DFT results

When HfSe$_{3}$ in P2$_{1}$/m is calculated with BEEF-vdW, the unit cell volume (Z = 2) is 204.2 Å³ and the volume per atom is 25.53 Å³.
We ran MACE-MPA-0 (machine-learned potential) on Sn$_{9}$Pb$_{3}$O$_{16}$ in C222 and found that its volume of the unit cell (Z = 2) is 1028 Å³.
We ran DFT (r2SCAN) on Sc$_{4}$NiRu$_{2}$Sn in R$\bar{3}$m and found that its volume of the conventional unit cell (hexagonal axes, Z = 3) is 421.2 Å³.
We ran DFT (LDA) on U$_{2}$PdC$_{2}$ in I4/mmm and found that its volume of the conventional unit cell is 146.5 Å³ and its number of atoms in the cell is 10.
We ran DFT (r2SCAN) on Hf$_{2}$V$_{3}$Si in P6$_{3}$/mmc and found that its cell volume V is 197.0 Å³ and its number of formula units Z is 2.
We ran PET-OMat-S (machine-learned potential) on Na2H2AsCl in Pm and found that its unit cell volume is 122.5 Å³ and its number of atoms in the cell is 6.
We ran DFT (r2SCAN) on fcc Ir in Fm-3m and found that its volume of the unit cell is 56.85 Å³ and its number of atoms in the cell is 4.
We ran r²SCAN+U on MgCrMoO4 in P-4m2 and found that its conventional cell volume (28 atoms) is 313.9 Å³.
We ran DFT (r2SCAN) on YAuAl$_{4}$Ge$_{2}$ in R$\bar{3}$m and found that its volume of the conventional unit cell (hexagonal axes, 24 atoms) is 474.5 Å³.
When NbPdSi in Pnma is calculated with DFT (PBEsol), the unit cell volume is 177.8 Å³, the number of formula units Z is 4 and the volume per atom is 14.82 Å³.
When Ni$_{2}$BrCl$_{3}$ in R$\bar{3}$m is calculated with r²SCAN+U, the conventional cell volume (hexagonal axes) is 766.8 Å³, the number of atoms in the cell is 36 and the volume per atom is 21.30 Å³.
We ran DFT (PBEsol) on NbP in I4$_{1}$md and found that its unit cell volume is 124.3 Å³ and its number of formula units Z is 4.
When Sc$_{3}$Ga$_{3}$WO$_{12}$ in R3 is calculated with DFT (PBEsol), the volume of the unit cell (hexagonal axes) is 613.2 Å³ and the number of atoms in the cell is 57.
When EuBeSiO$_{4}$ in P6$_{3}$ is calculated with r²SCAN+rVV10, the cell volume V is 165.6 Å³ and the number of formula units Z is 2.
When Fe2Ni5 in C2/c is calculated with MACE-MPA-0 (machine-learned potential), the cell volume V (28 atoms) is 313.6 Å³.
When Mg$_{2}$HfPb in P4/mmm is calculated with DFT (r2SCAN), the unit cell volume is 86.85 Å³ and the number of atoms in the cell is 4.
When Pb$_{2}$PoS in R$\bar{3}$m is calculated with r²SCAN+rVV10, the volume of the unit cell (hexagonal axes, 12 atoms) is 370.7 Å³ and the volume per atom is 30.89 Å³.
We ran rigid-ion Morse (force field) on GeSiO$_{4}$ in I4$_{1}$md and found that its unit cell volume (24 atoms) is 213.5 Å³ and its volume per atom is 8.894 Å³.
We ran r²SCAN+D4 on 3R-WS$_{2}$ in R3m and found that its volume of the conventional unit cell (hexagonal axes, 9 atoms) is 164.1 Å³.
When GeTe in I4/mmm is calculated with DFT (PBEsol), the cell volume is 446.7 Å³ and the number of formula units Z is 8.
We ran rVV10 on ZnSe in R$\bar{3}$m and found that its unit cell volume (hexagonal axes) is 283.4 Å³, its number of formula units Z is 6 and its volume per atom is 23.62 Å³.
When LaPtAlSi2 in I4mm is calculated with r²SCAN+SOC, the conventional cell volume (10 atoms) is 190.3 Å³ and the volume per atom is 19.03 Å³.
When h-WO$_{3}$ in P6/mmm is calculated with PET-OMat-S (machine-learned potential), the unit-cell volume (Z = 3) is 187.8 Å³ and the volume per atom is 15.65 Å³.
We ran r²SCAN+rVV10 on ScAlP$_{2}$ in P3m1 and found that its cell volume is 469.9 Å³ and its number of atoms in the cell is 24.
When MnGaSn in P4/nmm is calculated with MACE-MPA-0 (machine-learned potential), the unit cell volume (6 atoms) is 108.5 Å³.
When TiGeO$_{4}$ in Cmmm is calculated with BLYP, the unit cell volume (Z = 2) is 128.5 Å³ and the volume per atom is 10.71 Å³.
We ran PET-OMat-S (machine-learned potential) on rutile SnO$_{2}$ in P4$_{2}$/mnm and found that its unit cell volume (Z = 2) is 75.76 Å³.
We ran DFT (r2SCAN) on PdSiS in Pca21 and found that its conventional cell volume is 197.4 Å³ and its number of atoms in the cell is 12.
We ran DFT (r2SCAN) on Mn$_{2}$CoB$_{2}$ in Cmmm and found that its unit cell volume is 91.72 Å³, its number of formula units Z is 2 and its volume per atom is 9.172 Å³.
We ran r²SCAN+rVV10 on SnZnSSe in P3m1 and found that its unit cell volume (8 atoms) is 204.7 Å³ and its volume per atom is 25.59 Å³.
When Na3AgS2 in Ibam is calculated with DFT (PBEsol), the cell volume (24 atoms) is 546.0 Å³.
We ran r²SCAN+rVV10 on TeI$_{2}$ in Pbca and found that its volume of the unit cell (Z = 4) is 503.6 Å³.